Simulation summary

When rhombohedral BaPd12Si6 [R-3m] is calculated with DFT-r2SCAN, the Ba-5d N(E_F) per eV per Ba atom is 0.96, the Pd-4d N(E_F) per eV per Pd atom is 0.27 and the Si-3p N(E_F) per eV per Si atom is 0.54.
We ran DFT-r2SCAN on orthorhombic Cs3GaSn4 [Pmmn] and found that its Ga-4s N(E_F) per eV per Ga atom is 0.002, its Ga-4p N(E_F) per eV per Ga atom is 0.54, its Sn-5s N(E_F) per eV per Sn atom is 0.023 and its Sn-5p N(E_F) per eV per Sn atom is 0.53.
We ran DFT-r2SCAN on tetragonal Ti8PdSi2Bi4 [I-42m] and found that its Ti-3d N(E_F) per eV per Ti atom is 1.15, its Pd-4d N(E_F) per eV per Pd atom is 0.28, its Si-3p N(E_F) per eV per Si atom is 0.043, its Bi-6s N(E_F) per eV per Bi atom is 0.008 and its Bi-6p N(E_F) per eV per Bi atom is 0.21.
When hexagonal Ca2LaGa6 [P6/mmm] is calculated with DFT-r2SCAN, the Ca-3d N(E_F) per eV per Ca atom is 0.31, the La-5d N(E_F) per eV per La atom is 0.76, the La-4f N(E_F) per eV per La atom is 0.049, the Ga-4s N(E_F) per eV per Ga atom is 0.006 and the Ga-4p N(E_F) per eV per Ga atom is 0.27.
We ran r2SCAN+rVV10 on PdBi4 [P4/nbm] and found that its Pd-4d N(E_F) per eV per Pd atom is 0.21, its Bi-6s N(E_F) per eV per Bi atom is 0.041 and its Bi-6p N(E_F) per eV per Bi atom is 0.42.
We ran DFT-r2SCAN on orthorhombic CaAg6Zn6 [Immm] and found that its Ca-3d N(E_F) per eV per Ca atom is 0.45, its Ag-4d N(E_F) per eV per Ag atom is 0.038 and its Zn-3d N(E_F) per eV per Zn atom is 0.006.
When orthorhombic Sr2InAl [Amm2] is calculated with DFT-r2SCAN, the Sr-4d N(E_F) per eV per Sr atom is 0.42, the In-5s N(E_F) per eV per In atom is 0.017, the In-5p N(E_F) per eV per In atom is 0.57 and the Al-3p N(E_F) per eV per Al atom is 0.63.
We ran DFT-r2SCAN on AgHf2S4 [Fd-3m] and found that its Ag-4d N(E_F) per eV per Ag atom is 0.025, its Hf-5d N(E_F) per eV per Hf atom is 1.26 and its S-3p N(E_F) per eV per S atom is 0.088.